Simulation summary

Rb2SeCl6 in Fm-3m, holes
functional: HSE06+SOC
peak thermoelectric power factor per relaxation time at 300 K: 22 ×10¹⁰ W/(m K² s)
peak thermoelectric power factor per relaxation time at 600 K: 31 ×10¹⁰ W/(m K² s)
peak thermoelectric power factor per relaxation time at 900 K: 34 ×10¹⁰ W/(m K² s)

AgBiSeS in P6$_{3}$mc, p-type conduction
functional: HSE06+SOC
peak thermoelectric power factor per relaxation time at 300 K: 33 ×10¹⁰ W/(m K² s)
peak thermoelectric power factor per relaxation time at 600 K: 70 ×10¹⁰ W/(m K² s)
peak thermoelectric power factor per relaxation time at 900 K: 91 ×10¹⁰ W/(m K² s)

ordered Ga$_{1.75}$Al$_{0.25}$O$_{3}$ in P-1, electron carriers
functional: HSE06+SOC
peak thermoelectric power factor per relaxation time at 300 K: 2.2 ×10¹⁰ W/(m K² s)
peak thermoelectric power factor per relaxation time at 600 K: 6.2 ×10¹⁰ W/(m K² s)
peak thermoelectric power factor per relaxation time at 900 K: 11 ×10¹⁰ W/(m K² s)

tetragonal PtS, electron carriers
functional: HSE06+SOC
peak thermoelectric power factor per relaxation time at 300 K: 11 ×10¹⁰ W/(m K² s)
peak thermoelectric power factor per relaxation time at 600 K: 39 ×10¹⁰ W/(m K² s)
peak thermoelectric power factor per relaxation time at 900 K: 75 ×10¹⁰ W/(m K² s)

BaSc$_{2}$S$_{4}$ in Pnma, electron carriers
functional: HSE06+SOC
peak thermoelectric power factor per relaxation time at 300 K: 3.9 ×10¹⁰ W/(m K² s)
peak thermoelectric power factor per relaxation time at 600 K: 10 ×10¹⁰ W/(m K² s)
peak thermoelectric power factor per relaxation time at 900 K: 17 ×10¹⁰ W/(m K² s)

BaWN$_{3}$ in C2/m, electron carriers
functional: HSE06+SOC
peak thermoelectric power factor per relaxation time at 300 K: 12 ×10¹⁰ W/(m K² s)
peak thermoelectric power factor per relaxation time at 600 K: 18 ×10¹⁰ W/(m K² s)
peak thermoelectric power factor per relaxation time at 900 K: 24 ×10¹⁰ W/(m K² s)

Ge$_{2}$ON$_{2}$ in Cmc2$_{1}$, p-type conduction
functional: r²SCAN+SOC
peak thermoelectric power factor per relaxation time at 300 K: 13 ×10¹⁰ W/(m K² s)
peak thermoelectric power factor per relaxation time at 600 K: 27 ×10¹⁰ W/(m K² s)
peak thermoelectric power factor per relaxation time at 900 K: 34 ×10¹⁰ W/(m K² s)

LuBiO$_{3}$ in R3c, electron carriers
functional: HSE06+SOC
peak thermoelectric power factor per relaxation time at 300 K: 9.5 ×10¹⁰ W/(m K² s)
peak thermoelectric power factor per relaxation time at 600 K: 24 ×10¹⁰ W/(m K² s)
peak thermoelectric power factor per relaxation time at 900 K: 33 ×10¹⁰ W/(m K² s)

Zr$_{3}$Ni$_{4}$Ge$_{4}$ in Immm, electron carriers
functional: r²SCAN+SOC
remark: The undoped crystal's own electrons and holes change the coefficient by 10 μV/K or more up to 10²¹ per cm³ at 300 K, up to 10²¹ at 600 K and up to 10²¹ at 900 K, and the second set's often at heavier doping and lower temperature too. Those values, of which some even have their sign reversed, hang on the overlap, and on giving electrons and holes the same relaxation time. HSE06 gives these bands no gap
peak thermoelectric power factor per relaxation time at 300 K: 0.0028 ×10¹⁰ W/(m K² s)

Ru$_{3}$Al$_{2}$Si$_{3}$ in P-1, electron carriers
functional: HSE06+SOC
peak thermoelectric power factor per relaxation time at 300 K: 13 ×10¹⁰ W/(m K² s)
peak thermoelectric power factor per relaxation time at 600 K: 23 ×10¹⁰ W/(m K² s)
peak thermoelectric power factor per relaxation time at 900 K: 28 ×10¹⁰ W/(m K² s)

Mg$_{2}$SnF$_{6}$ in P-31m, p-type conduction
functional: HSE06+SOC
peak τ-scaled power factor σS²/τ at 300 K under the constraint abs(S) ≥ 100 μV K⁻¹: 9.8 ×10¹⁰ W/(m K² s)

monoclinic BaBiO$_{3}$ in C2/m, p-type conduction
functional: r²SCAN+SOC
remark: The undoped crystal's own electrons and holes change the coefficient by 10 μV/K or more up to 10¹⁸ per cm³ at 300 K, up to 10²⁰ at 600 K and up to 10²⁰ at 900 K, and the second set's often at heavier doping and lower temperature too. Those values, of which some even have their sign reversed, hang on the gap, and on giving electrons and holes the same relaxation time. r2SCAN usually makes a gap too narrow. HSE06 gives these bands a gap of 0.59 eV
peak thermoelectric power factor per relaxation time at 300 K: 29 ×10¹⁰ W/(m K² s)
peak thermoelectric power factor per relaxation time at 600 K: 56 ×10¹⁰ W/(m K² s)
peak thermoelectric power factor per relaxation time at 900 K: 75 ×10¹⁰ W/(m K² s)